Compound  Symmetry  Case  Method  Surface energy [J/m2]
ZrRh3B  Pm-3m  (111) surface  r2SCAN+rVV10  2.51